PBEsol run on Ag2ZnSnS4 (I-42m), -0.5% biaxial strain in the (110) plane finished: energy relative to the unstrained cell = 0.355 meV/atom, mean in-plane stress, positive in tension = -0.512 GPa
r2SCAN run on Ni₅Ir₄Ga₄ (#87) finished: resistivity times mean free path along worst axis = 20.9 ×10⁻¹⁶ Ω m², spin polarisation of current = 30 %